Calculated properties

Q: What does r2SCAN+U and HSE06 give for LiFeSiO4 [Pc]?
A: The largest longitudinal component of the piezoelectric stress tensor in any direction is 0.71 C/m², the effective d33 along the optimum direction is 8.4 pC/N, the largest shear piezoelectric modulus d is 11.9 pC/N, the magnitude of the hydrostatic piezoelectric strain constant is 2.7 pC/N, the maximum longitudinal piezoelectric voltage coefficient is 129 mV m/N and the maximum k_t² is 7.7 %.

Task: estimate the PBEsol with spin–orbit coupling result for Y2Au3GaAl4 [P-4m2].
Answer: RMS Fermi speed 0.66 ×10⁶ m/s, logarithmic average phonon frequency ω_log 11 meV, Allen–Dynes root-mean-square phonon frequency ω2 18 meV, λ⟨ω²⟩ 130 meV², phonon energy at which the cumulative electron-phonon coupling λ(ω) reaches half its total 11 meV and ħω_max 46 meV

Task: estimate the r2SCAN+rVV10 result for TmMgInBr6 [P-31c] (remark: 4f levels left out).
Answer: computed band-gap energy 3.38 eV

Task: estimate the r²SCAN result for BaPdV2O8 [P-3] (at 300 K).
Answer: intragranular κ_lat along the a axis (grain size 100 nm) 2.3 W m-1 K-1, phonon thermal conductivity in the b direction inside one 100 nm grain 2.3 W m-1 K-1 and c-axis lattice thermal conductivity of a single 100 nm grain 1.6 W m-1 K-1

Q: What does r²SCAN give for Ta3PdAu [I4mm]?
A: The elastic constant C11 is 273 GPa, the elastic constant C12 is 201 GPa, the elastic constant C13 is 167 GPa, the elastic constant C33 is 293 GPa, the elastic constant C44 is 98.6 GPa and the elastic constant C66 is 117 GPa.

Task: estimate the r2SCAN+rVV10 result for Ac2NCl3 [Ibam].
Answer: computed band-gap energy 3.54 eV

Q: What does r2SCAN+rVV10 with HSE06 band edges give for a native magnesium interstitial (Mg_i) in ordered Mg0.5Zn0.5Se [Pna2_1] (remark: further charges may be stable)?
A: The unpaired-spin count for q = +2 is 0.00 and the unpaired-spin count for q = +1 is 1.

Q: What does r²SCAN give for MgNiRh2B [P4/mmm]?
A: The 3d orbital population per Ni atom (occupied states) is 8.8, the occupied Ni 3d band center relative to the Fermi level is -1.93 eV, the 4d orbital population per Rh atom (occupied states) is 8.4, the occupied Rh 4d band center relative to the Fermi level is -2.48 eV, the 2p orbital population per B atom (occupied states) is 2.6 and the occupied B 2p band center relative to the Fermi level is -4.45 eV.

Task: estimate the r²SCAN result for GaRuF6 [R-3].
Answer: net spin moment 0.12 μB per atom

Task: estimate the PBEsol result for CdIn [Pm-3m] (wavelength: 633, thickness: 10).
Answer: smallest principal plasma frequency ħω_p 10.10 eV, principal plasma energy ratio ħω_p,mid/ħω_p,max 1, power reflection coefficient at 633 nm 94 %, −Re(ε)/Im(ε) at a wavelength of 633 nm 5.10, lightness L* 97 and a* (CIE 1976 L*a*b*) 0.00

Task: estimate the r²SCAN result for Nb2RuPd5 [Pbam].
Answer: unit-cell parameter a 5.612 Å, unit-cell edge length b 11.19 Å and c-axis length 3.857 Å

Q: What does r²SCAN give for Pd2Se3 [C2/m]?
A: The Im ε_inter at ħω = 0.5 eV is 52, the Im ε_inter at ħω = 0.75 eV is 38, the Im ε_inter at ħω = 1 eV is 36, the Im ε_inter at ħω = 1.25 eV is 32, the Im ε_inter at ħω = 1.5 eV is 29 and the Im ε_inter at ħω = 2 eV is 23.

Task: estimate the HSE06+D3(BJ) result for GaSe [Fm-3m].
Answer: DOS within ~0.2 eV of EF 0.370 states/eV per atom and mean Fermi velocity ⟨vF⟩ 10.74 10⁵ m/s

Q: What does r²SCAN give for KCeVO5 [C2/c]?
A: The Vzz at the V nucleus is 1.04 ×10²¹ V/m², the η of the EFG at V is 0.91, the abs(CQ) for V is 1.31 MHz and the highest ν_NQR(V) is 0.255 MHz.

Task: estimate the r2SCAN with HSE06 band edges result for Co on As's site in KCu4AsS4 [P21] (remark: further charges may be stable).
Answer: E_ZPL (hole capture, initial charge -1) 1.15 eV, Franck–Condon shift for hole capture at charge -1 0.16 eV, mean phonon energy ħω for hole capture at q = -1 28 meV, Huang–Rhys factor S (lower bound, hole capture, q = -1) 5.8, classical nonradiative hole-trapping barrier (defect charge -1 before capture) 1.51 eV and luminescence band maximum for radiative capture of a hole by the defect with charge -1 0.99 eV

Q: What does r²SCAN give for Sr2Cu2Ga [Immm]?
A: The formation enthalpy is -0.20 eV atom⁻¹.

Q: What does LDA give for L11 PtCu (+1.6% biaxial strain in the (10-10) plane)?
A: The computed band-gap energy is 0.00 eV.

Q: What does PBEsol give for GaZn2SbSO5 [P1]?
A: The reciprocal of the direction-averaged inverse hole effective mass is 1.009 m_0, the G_Hill is 50.88 GPa, the isotropic Young's modulus in the Voigt–Reuss–Hill (VRH) scheme is 134.6 GPa, the Poisson's ratio (Hill) is 0.323 and the speed of sound (longitudinal, polycrystalline) is 5.749 km s⁻¹.

Q: What does r2SCAN+rVV10 give for NaLaIn2Cl6 [R3]?
A: The electron effective mass in the ab plane is 12 m_0 and the c-axis electron effective mass is 5.5 m_0.

Task: estimate the r²SCAN result for LaAg5Ga2 [Immm].
Answer: 5d orbital population per La atom (occupied states) 2.1, occupied La 5d band center relative to the Fermi level -2.11 eV, 4f orbital population per La atom (occupied states) 0.1, occupied La 4f band center relative to the Fermi level -1.56 eV, 4d orbital population per Ag atom (occupied states) 9.8 and occupied Ag 4d band center relative to the Fermi level -4.97 eV

Task: estimate the r2SCAN+rVV10 result for the Mg3Sb2(0001) [P-3m1]/CaI2(0001) [P-3m1] interface.
Answer: interface separation energy 0.239 J m⁻², shortest interatomic distance across the interface 3.22 Å and dipole-induced potential shift at the interface 0.609 eV

Q: What does r²SCAN give for the Sc2FeZnC(110) surface [P4/mmm] (terminated by 2 Sc over FeZnC)?
A: The work function is 3.35 eV.

Q: What does r2SCAN with spin–orbit coupling give for Mg3N2 [P63/mmc]?
A: The spin-splitting energy ΔE (VB) is 0.00 meV, the VB spin-splitting coefficient α is 0.00 eV Å, the conduction band spin-splitting energy is 0.00 meV and the conduction-band spin-splitting constant α is 0.00 eV Å.

Task: estimate the r²SCAN result for RhIr3Si4 [Pm].
Answer: average Rh Bader charge -0.78 e, average Ir Bader charge -1.30 e and average Si Bader charge 1.17 e

Task: estimate the r²SCAN result for YbPt [Pnma].
Answer: real part of the relative permittivity at 633 nm 1.8 and absorptive part ε2 of the complex permittivity for 633 nm light 21

Task: estimate the HSE06 result for ZnPtTaO6 [P4_2nm].
Answer: largest sphere-integrated Pt moment magnitude 0.33 Bohr magnetons and largest sphere-integrated O moment magnitude 0.14 Bohr magnetons

Task: estimate the r²SCAN result for KHoW2O8 [C2/c].
Answer: formation enthalpy -2.79 eV atom⁻¹

Q: What does r²SCAN give for PdP2O6 [Pmna] (remark: without LO-TO splitting)?
A: The top zone-centre optical mode is 1200 1/cm.

Q: What does r²SCAN give for the W2FeB2(201) surface [P4/mbm]?
A: The r2SCAN-calculated hydrogen adsorption energy ΔE_H is -0.88 eV, the r2SCAN-calculated nitrogen adsorption energy ΔE_N is -1.35 eV and the difference in adsorption energies (H minus N) at the r²SCAN level is 0.463 eV.

Task: estimate the r2SCAN+rVV10 result for BaCuBr5 [C2/c].
Answer: electron effective mass along [10−1] 0.30 m_0, effective electron mass in the b direction 0.77 m_0 and electron mass 4° off the [101] direction 35 m_0

Task: estimate the LDA result for CsClF [I4/mmm].
Answer: formation enthalpy -2.07 eV atom⁻¹

Q: What does r²SCAN give for NbV2Mo3 [P4/mmm]?
A: The density of electronic states at εF is 0.64 per eV per atom.